Simulation summary

PET-MAD-S 1.6 (machine-learned potential) gives orthorhombic AuSn$_2$ (Pbca) a volume of the unit cell of 600.0 Å³ and a number of formula units Z of 8.